With DFT (r2SCAN), we obtain for Cu3LaAl2O6 (C2/m) a calculated band gap of 2.25 eV.